DFT results

| compound | space group | case | functional | remark | result |
|---|---|---|---|---|---|
| NiRh12Ir3 | P4/mmm, tetragonal | - | r²SCAN | - | nearest-neighbour Ni–Rh distance 2.65 Å; Rh–Rh nearest-neighbor distance 2.65 Å; nearest-neighbour Rh–Ir distance 2.67 Å |
| KAgO2 | C2/c, monoclinic | - | CAM-B3LYP | - | calculated minimum direct band gap 6.456 eV |
| Zr3Ni | P4/mmm | - | MACE-MPA-0 (machine-learned potential) | - | lowest optical phonon frequency at Γ (imaginary shown as negative) 89.84 cm-1 |
| ScPt7Si2 | I4/mmm, tetragonal | - | r²SCAN | metallic, and in good metals electrons carry most of the heat | bulk-to-shear modulus ratio 2.74; longitudinal wave speed cL 4.61 km/s; transverse elastic wave velocity vt 2.28 km/s; average elastic wave velocity vm 2.56 km/s; ΘD 306 K; minimum lattice thermal conductivity 0.82 W/(m·K) |
| RbHgAs | P6_3/mmc, hexagonal | - | r2SCAN+rVV10 | - | G 19 GPa; Young's modulus 47 GPa |
| Mg2MoO5 | Cmcm, orthorhombic | at 10 GPa | GGA-PBEsol | - | average electron effective mass 1.24 m₀ |
| CuMoO4-III | P-1, triclinic | - | r²SCAN | - | 1D u_rms(Cu) at 298 K 0.088 Å; 1D u_rms(Mo) at 298 K 0.071 Å; 1D u_rms(O) at 298 K 0.089 Å |
| Y4BiPTe2 | P2/m, monoclinic | - | r2SCAN+rVV10 | - | electronic density of states N(EF) with SO coupling 0.41 per eV per atom |
| Y5Zn2Bi | I4/mcm, tetragonal | - | r²SCAN | - | formation energy per atom -0.51 eV per atom |
| Sr2Au3Ge | R-3m, rhombohedral | -0.75% equibiaxial strain in (0001) | HISS | without LO-TO splitting | highest Γ-point phonon frequency 150 cm-1 |
| Nb3Mo2Ru | P-3m1, trigonal | spin-orbit: if heavy | r²SCAN | - | ρph(300 K) along the best-conducting direction (r2SCAN, SOC-corrected where applicable) 9.84 μΩ·cm; maximum-to-minimum directional resistivity ratio from r2SCAN with any spin-orbit coupling correction 1.05; r2SCAN Ziman electron-phonon resistivity at 77 K, SOC-corrected where applicable 1.13 μΩ·cm; (1/ρ)(dρ/dT) of the phonon-limited resistivity at 300 K in r2SCAN with any SOC correction 0.380 % per K; Drude relaxation time at 300 K (r2SCAN, with any spin-orbit correction) 13.3 fs; r2SCAN plasma energy including any spin-orbit correction 6.02 eV |
| Na3BaGe3 | P6_3/m, hexagonal | - | anisotropic Eliashberg theory in PBEsol | - | Tc (aniso. Eliashberg) 0.0 K |
| CsIO3 | Pmn2_1, orthorhombic | - | r²SCAN | - | Kurtz–Perry effective second-harmonic generation coefficient dKP 4.53 pm/V; largest second-harmonic generation d coefficient for all-parallel polarisations 7.52 pm/V; Miller δ 0.431 pm/V |
| Sc4TaRh5 | P4/mmm, tetragonal | neutral vacancy on the Sc sublattice, Wyckoff position 2g (0, 0, 0.2), Sc-rich limit | r²SCAN | - | unrelaxed defect formation energy 3.11 eV; net magnetic moment change Δμ 0.0 μB |
| NbP2S8 (101) surface | P-4n2, tetragonal | terminated by a half-occupied layer of S, with S beneath, from the bulk band edges | HSE | - | E_vac − E_VBM 6.43 eV |
| La impurity on the Ti site at the interface between C54-phase TiSi2(111) and Si(001) | - | incorporated dose: 1.12x10^14 at/cm2 | HSE | a lone dopant may differ; an idealized interface; the same calculation in r2SCAN failed its lab check | electron injection barrier at the contact 0.39 eV; barrier height for hole injection from the contact 0.76 eV |